First-principles data

According to DFT-r2SCAN, a (2 0 1)-oriented surface of tantalum tungsten boride Ta$_{2}$WB$_{2}$ (space group P4/mbm) has a work function of 4.60 eV.
At the DFT-r2SCAN level, the Ta-Nb-V compound TaNb$_{14}$V (space group P4/mmm) shows a cell volume per atom of 17.9 Å³ per atom.
At the r2SCAN+rVV10 level, the rubidium tin chloride Rb$_{6}$Sn$_{3}$Cl$_{14}$ (space group P3) shows a mean Rb Bader volume of 28.1 Å3, a mean Sn Bader volume of 24.3 Å3 and a mean Cl Bader volume of 36.3 Å3.
At the DFT-r2SCAN level, the Ag-Zn compound Ag$_{5}$Zn$_{2}$ (space group C2/c) shows an absorptive part of the interband relative permittivity at 0.5 eV of 68, an absorptive part of the interband relative permittivity at 0.75 eV of 54, an absorptive part of the interband relative permittivity at 1 eV of 38, an absorptive part of the interband relative permittivity at 1.25 eV of 24, an absorptive part of the interband relative permittivity at 1.5 eV of 15 and an absorptive part of the interband relative permittivity at 2 eV of 4.5.